HISS gives HgCu₄ (space group I4/m) a volume of 13.7 Å³/atom.

hybrid DFT (HSE06) predicts that Y on Al's site in amorphous MgAl2O4 (remark: this method failed its lab check; a learned potential made the glass; often metastable) has a std. dev. of the 0/-1 charge transition level (above VBM, over sites) of 0.30 eV.

r2SCAN+rVV10 gives C₁₆H₁₉BrN₂O₂ (space group P2₁) an electron DOS mass m_de of 8.8 m₀, an effective DOS N_c (T = 300 K) of 6.5e+20 cm^-3, an energy offset of the second conduction band from the first of 0.00 eV, an effective mass (holes) of 12 m₀, an effective hole mass for density of states calculations of 7.0 m₀ and an effective DOS N_v (T = 300 K) of 4.6e+20 cm^-3.

r2SCAN+rVV10 gives Rb2Sc2Bi2S (space group I4/mmm) a C11 of 93.3 GPa, a C12 of 21.5 GPa, a C13 of 8.4 GPa, a C33 of 40.5 GPa, a C44 of 7.4 GPa and a C66 of 34.1 GPa.

r2SCAN with HSE06 band edges gives Ge-site Al (Al_{Ge}) in ilmenite-type magnesium metagermanate (remark: further charges may be stable) a (0/1-) CTL above the VBM of 1.68 eV and a (0/1-) CTL below the CBM of 4.25 eV.

HISS gives Te-site Cl (Cl_{Te}) in Y₂TeSe (space group P4mm) (1 in 8) a density of states within about 0.4 eV of the Fermi energy of 0.365 states/eV per atom.

r2SCAN+rVV10 gives PtSnSe₃ (space group C2/m) (+3.6% shear strain between [100] and [010]) an average electron effective mass of 0.33 m₀.

r2SCAN+rVV10 gives In₃Te (space group I4/mmm) a plasma frequency ω_p of 4.31 eV, an rms electron group velocity at E_F of 8.18 ×10⁵ m/s, a ρ·λ of 22.8 ×10⁻¹⁶ Ω m², a lowest plasma frequency ω_p of 3.55 eV, a plasma frequency along the direction where it is highest of 4.64 eV and a ρλ product along the best axis of 19.6 ×10⁻¹⁶ Ω m².